First-principles data

We ran r²SCANh on monoclinic Sc₂GeTe₄ (space group C2/m) and found that its unit cell volume (14 atoms) is 418.0 Å³.
When monoclinic MgNpS₃ (space group P2₁/m) is calculated with r2SCAN, the unit cell volume (Z = 2) is 209.8 Å³ and the volume per atom is 20.98 Å³.
We ran r²SCAN+rVV10 on Y4Bi2AsS (space group P2/m) and found that its unit cell volume (Z = 1) is 213.8 Å³.
We ran PBEsol on tetragonal SnSi₅ (space group I4̄m2) and found that its unit cell volume is 265.7 Å³, its number of formula units Z is 2 and its volume per atom is 22.14 Å³.
We ran r2SCAN on AuAg5Zn6 (space group C2/m) and found that its unit cell volume (Z = 2) is 372.6 Å³.
When tetragonal PaSn₄ (space group I4/m) is calculated with r2SCAN, the unit cell volume (10 atoms) is 256.6 Å³.
We ran r²SCAN+D4 on trigonal Tm₂ZnO₂Cl₄ (space group P3̄m1) and found that its unit cell volume (Z = 1) is 176.0 Å³.
We ran LDA on zinc-blende CdS (space group F-43m) and found that its unit cell volume (Z = 4) is 192.6 Å³.
We ran HSE06 on orthorhombic TiTe (space group Pnma) and found that its unit cell volume (Z = 4) is 169.2 Å³.
We ran r2SCAN on orthorhombic GdNiGa₄ (space group Cmcm) and found that its unit cell volume (Z = 4) is 407.5 Å³.
We ran HSE06 on orthorhombic Sc₂NiAs (space group Amm2) and found that its unit cell volume (8 atoms) is 141.2 Å³ and its volume per atom is 17.65 Å³.
When LiPd4GeSi (space group P4/mmm) is calculated with r²SCAN+rVV10, the unit cell volume (Z = 1) is 99.89 Å³.
We ran PBE on Sn3SSe2 (space group P-3m1) and found that its unit cell volume is 160.5 Å³, its number of atoms in the cell is 6 and its volume per atom is 26.74 Å³.
We ran HSE06 on Sr4As2BrI (space group R-3m) and found that its unit cell volume (hexagonal axes) is 837.2 Å³ and its number of formula units Z is 3.
When tetragonal W₂MoNi (space group P4/mmm) is calculated with HSE06, the unit cell volume is 57.35 Å³, the number of formula units Z is 1 and the volume per atom is 14.34 Å³.
We ran PET-MAD-S 1.6 (machine-learned potential) on Zn2CdBe4STe6 (space group Cm) and found that its unit cell volume (28 atoms) is 683.6 Å³ and its volume per atom is 24.41 Å³.
We ran PBEsol on monoclinic MgVAsO₆ (space group Cm) and found that its unit cell volume is 224.0 Å³, its number of atoms in the cell is 18 and its volume per atom is 12.44 Å³.
When LaCo3B2 (space group P6/mmm) is calculated with r2SCAN, the unit cell volume (6 atoms) is 68.04 Å³.
When tetragonal Zr₂Ti₂Cu₂O (space group I4/mmm) is calculated with r2SCAN, the unit cell volume is 216.9 Å³, the number of atoms in the cell is 14 and the volume per atom is 15.49 Å³.
When orthorhombic Cs₂AgF₄ (space group Cmce) is calculated with vdW-DF3-opt2, the unit cell volume is 583.8 Å³ and the number of formula units Z is 4.
We ran r2SCAN on orthorhombic Bi₃InS₆ (space group Cmc2₁) and found that its unit cell volume is 1023 Å³ and its number of formula units Z is 4.
We ran HSE06 on cubic Ni₃Sb (space group Pm3̄m) and found that its unit cell volume is 49.89 Å³ and its number of atoms in the cell is 4.
When trigonal CdS₂O₆F₂ (space group P3̄) is calculated with r²SCAN+rVV10, the unit cell volume is 157.0 Å³ and the number of atoms in the cell is 11.
When hexagonal NdCuPb (space group P6₃/mmc) is calculated with HSE06 (remark: not the ground state), the unit cell volume (Z = 2) is 146.9 Å³.